Computed values

At the PBEsol level, Zn₈Ag₂Ir (space group Immm) shows a volume of the conventional unit cell (Z = 2) of 321.5 Å³.